Simulation summary

When AlPS4 (I222) is calculated with r2SCAN+rVV10, the formation energy from the elements is -0.7 eV/atom.

When Li2BAsO4 (Cc) is calculated with DFT (r2SCAN), the formation energy from the elements is -2.1 eV/atom.

When TlFe3Te3 (P63/m) is calculated with r2SCAN+rVV10, the formation energy from the elements is -0.1 eV/atom.

When Eu3AsBr3 (Pm-3m) is calculated with r2SCAN+rVV10, the formation energy from the elements is -2.0 eV/atom.

When Na4Li(SO4)2F (I-4) is calculated with hybrid DFT (HSE06), the formation energy from the elements is -2.0 eV/atom.

We ran DFT (r2SCAN) on Ag3PSe4 (Pmn21) and found that its formation energy from the elements is -0.2 eV/atom.

We ran DFT (LDA) on CdZn3Se4 (Cm) and found that its formation energy from the elements is -0.6 eV/atom.

We ran DFT (r2SCAN) on YHfSbO6 (P-1) and found that its formation energy from the elements is -3.0 eV/atom.

We ran DFT (r2SCAN) on NaPdGa (Pnma) and found that its formation energy from the elements is -0.4 eV/atom.

We ran r2SCAN+rVV10 on PtAc6I10 (P-1) and found that its formation energy from the elements is -1.6 eV/atom.

We ran r2SCAN+rVV10 on Cs2CuO2 (P42/mbc) and found that its formation energy from the elements is -1.1 eV/atom.

When LiHoCu2Cl6 (Pmn21) (no spin) is calculated with DFT (r2SCAN), the formation energy from the elements is -1.7 eV/atom.